NbMn₄Pb (space group F-43m) by DFT-LDA -> density of states within about 0.2 eV of the Fermi energy 1.361 states/eV per atom, electron spin polarization in an energy window around E_F 15.16 %, maximum local spin moment 0.689 μB
Y₄PtZn₂Al (space group R-3m) by r2SCAN meta-GGA -> bare plasma frequency ω_pl 3.55 eV, rms Fermi velocity ⟨v_F²⟩^(1/2) 4.89 ×10⁵ m/s, figure of merit ρ_0λ 20.1 ×10⁻¹⁶ Ω m², lowest plasma frequency ω_p 3.49 eV, maximum Drude plasma frequency 3.57 eV, ρλ product along the best axis 19.5 ×10⁻¹⁶ Ω m²
CaHAsO4·H2O (space group Pbcn), interstitial H, in the growth that favours it most by r2SCAN+rVV10 with HSE06 band edges -> E_form (E_F at midgap) 0.35 eV
RhV₂Se₄ (space group C2/m) by r2SCAN meta-GGA -> logarithmic volume derivative of the magnetic moment 1.16, incompressibility K 79.1 GPa